orthorhombic NiSi(001)/tetragonal BaSe3(001) interface by r2SCAN+rVV10 with HSE06 band edges (remark: this method failed a lab check: a barrier's change between two metals on one substrate) => n-type Schottky barrier height 0.973 eV, p-type Schottky barrier height 0.885 eV
Pd(001) deposited on WO3(−101) by r2SCAN+rVV10 with HSE06 band edges => n-type Schottky barrier height 0.114 eV